DFT (LDA) run on hafnium diselenide (HfSe2), Te substituting for Se (Te_{Se}) in a sheet, 1 out of 32 finished: conduction band minimum below the vacuum level = 5.20 eV
DFT-PBEsol run on Rh2CdHg3 (Cmmm), uniaxially strained by -1.5% along [010] finished: density of states N(E) averaged over approximately EF ± 0.2 eV = 0.377 states/eV per atom, strain-induced change in total energy = 1.185 meV/atom, σ (uniaxial, tension positive) = -1.343 GPa
PBEsol+DMFT run on TaTcIrAl (P42/mmc) finished: largest lasting magnetic moment of any d shell in the paramagnetic regime = 0.049 μ_B, instantaneous d-shell moment (maximum over sites) = 1.579 μ_B, mass enhancement factor = 1.040
DFT-r2SCAN run on Y3PdAl5 (P-62m) finished: (ρλ)_max (worst transport axis) = 27.0 ×10⁻¹⁶ Ω m²
GFN1-xTB (tight binding) run on GeSi5C5Sn (P3m1) finished: lowest q = 0 optical phonon frequency ν_opt (minus sign if imaginary) = 67.80 1/cm
DFT-PBEsol run on TaTiNbW4Cr (R-3m), R-3m ordered phase, 0% dissimilar pairs finished: heat of formation = 0.01 eV per atom
r2SCAN + SOC run on GST124 (GeSb2Te4) (R3m), free carriers (electrons) (remark: The undoped crystal's own electrons and holes change the coefficient by 10 μV/K or more up to 10¹⁹ per cm³ at 300 K, up to 10²⁰ at 600 K and up to 10²⁰ at 900 K, and the second set's often at heavier doping and lower temperature too. Those values, of which some even have their sign reversed, hang on the overlap, and on giving electrons and holes the same relaxation time. r2SCAN can close a real gap. HSE06 gives these bands no gap) finished: Seebeck coefficient (1e+18 cm⁻³ doping, 300 K) = 41 uV/K, Seebeck coefficient (1e+19 cm⁻³ doping, 300 K) = -2 uV/K, Seebeck coefficient (1e+20 cm⁻³ doping, 300 K) = -48 uV/K, Seebeck coefficient (1e+21 cm⁻³ doping, 300 K) = -56 uV/K
DFT-PBEsol run on KCuC2 (C2/m) (remark: doubtful: it relaxed to a cell whose proportions differ from the given one's by over 8%) finished: average ε∞ = 4.047, long-wavelength refractive index n∞ averaged over polarisation directions = 2.012